Q: What does r²SCAN+rVV10 give for Cs2Cu2ThSe4 (cesium copper thorium selenide) in C2/m, monoclinic?
A: The unit cell volume is 508.3 Å³, the number of atoms in the cell is 18 and the volume per atom is 28.24 Å³.

Q: What does r²SCAN give for LaRuGe3 in I4mm?
A: The volume of the conventional unit cell is 199.4 Å³ and the number of atoms in the cell is 10.

Task: estimate the PBE+D3(BJ) result for simple cubic Sb.
Answer: cell volume V 28.68 Å³ and number of atoms in the cell 1

Task: estimate the r²SCAN result for B2O5Ti in P2_1/c, monoclinic.
Answer: volume of the unit cell 253.8 Å³, number of atoms in the cell 32 and volume per atom 7.930 Å³

Task: estimate the GGA-PBE result for MgCu2Te2 in P-4m2.
Answer: conventional cell volume (Z = 1) 122.2 Å³

Task: estimate the HSE06+D3(BJ) result for Hf2ZrTiS4Se4 in C2/m.
Answer: cell volume V 522.1 Å³, number of formula units Z 2 and volume per atom 21.75 Å³

Q: What does EAM (force field) give for Ta3Mo in Pmma?
A: The unit cell volume is 138.8 Å³, the number of atoms in the cell is 8 and the volume per atom is 17.35 Å³.

Q: What does r²SCAN give for NiB8 (nickel boride) in P-1, triclinic?
A: The cell volume V is 539.3 Å³, the number of atoms in the cell is 72 and the volume per atom is 7.490 Å³.

Task: estimate the PET-OMat-S (machine-learned potential) result for ZnMoF6 in R-3.
Answer: volume of the conventional unit cell (hexagonal axes) 348.7 Å³ and number of formula units Z 3

Q: What does MACE-MPA-0 (machine-learned potential) give for intermetallic FeCo2Al4 in I4/mmm, tetragonal?
A: The conventional cell volume is 182.1 Å³ and the number of atoms in the cell is 14.

Task: estimate the r²SCAN result for As2MnO2Sr2Zn2 in I4/mmm, tetragonal.
Answer: cell volume V (Z = 2) 318.2 Å³ and volume per atom 17.68 Å³

Task: estimate the r²SCAN result for ordered Hf1.5Ti0.5VSi2Ge in Pmm2, orthorhombic.
Answer: volume of the unit cell (12 atoms) 189.1 Å³

Task: estimate the PW91 result for dhcp Al in P63/mmc.
Answer: unit cell volume (4 atoms) 66.68 Å³

Q: What does GGA-PBEsol give for ordered Cd0.5Mg0.25Zn0.25S0.5Se0.5 in Fmm2, orthorhombic?
A: The volume of the unit cell (32 atoms) is 796.3 Å³.

Q: What does r²SCAN give for Tm2O3 (thulium oxide) in C2/m, monoclinic?
A: The unit cell volume (Z = 6) is 388.2 Å³.

Q: What does PET-MAD-S 1.6 (machine-learned potential) give for HfWO5 (hafnium tungsten oxide) in Pmn2_1, orthorhombic?
A: The conventional cell volume is 199.1 Å³ and the number of formula units Z is 2.